MS2 run on Fe3Ge [Fm-3m] (remark: doubtful: the cells may be in different spin or electronic states, so their differences needn't come from the stated change) finished: unit cell volume (16 atoms) = 182.1 Å³, volume per atom = 11.38 Å³
DFT-PBE run on Zn3S2Se [P3m1] finished: volume of the conventional unit cell = 255.2 Å³, number of atoms in the cell = 12
DFT-r2SCAN run on beta-GaO(OH) [Pmn2_1] finished: conventional cell volume (8 atoms) = 63.04 Å³
MACE-MPA-0 (machine-learned potential) run on BiSb [P21/m] finished: volume of the conventional unit cell = 139.6 Å³, number of formula units Z = 2, volume per atom = 34.91 Å³
r2SCAN+rVV10 run on KYS2 [R-3m] finished: conventional cell volume (hexagonal axes) = 305.9 Å³, number of atoms in the cell = 12
DFT-PBE run on TiSi [Cmmm] finished: volume of the conventional unit cell = 58.34 Å³, number of atoms in the cell = 4
MACE-MPA-0 (machine-learned potential) run on SnPbSiO6 [P2] finished: unit cell volume = 179.7 Å³, number of formula units Z = 1, volume per atom = 19.96 Å³
DFT-PBEsol run on MgBiO3 [R3] finished: unit cell volume (hexagonal axes, 30 atoms) = 379.1 Å³